First-principles data

CrFeNi3Pt3 in #115 / MACE-MPA-0 (machine-learned potential) / unit-cell volume: 106.3 Å³ / number of formula units Z: 1
BaY2S2Se2 in Cccm / PBEsol / conventional cell volume (28 atoms): 853.7 Å³
NiSi4TiZr2 in #6 / PET-OMat-S (machine-learned potential) / volume of the conventional unit cell (8 atoms): 124.6 Å³ / volume per atom: 15.57 Å³
Cr3Nb5Se20 in #6 / r²SCAN+rVV10 / conventional cell volume (Z = 1): 616.0 Å³ / volume per atom: 22.00 Å³
Se3Zr2 in #11 / r2SCAN / conventional cell volume (10 atoms): 240.5 Å³ / volume per atom: 24.05 Å³
CoHMnO4 in #6 / r²SCAN+rVV10 / volume of the conventional unit cell: 54.60 Å³ / number of atoms in the cell: 7 / volume per atom: 7.800 Å³
EuNi2Sb2 in #139 / r2SCAN / unit-cell volume (10 atoms): 205.3 Å³
K2B4O7 (dipotassium tetraborate) in #2 / HSE06+D3 / unit cell volume: 606.3 Å³ / number of formula units Z: 4 / volume per atom: 11.66 Å³